Computed values

compound; space group; method; σ_abs/V for a small spherical nanoparticle in water at λ = 400–700 nm [μm²/μm³]; σ_abs/V for a small spherical nanoparticle in water at λ = 700–1350 nm [μm²/μm³]
Y7In3N2; Cmmm; r2SCAN; 17; 4.1
Sr2Ag3Zn4Ga; P-4m2; r2SCAN; 22; 3.5
Pd5InAs; P4/mmm; r2SCAN; 17; 3.6
Au2SnSb; Pmmm; r2SCAN; 6.6; 1.8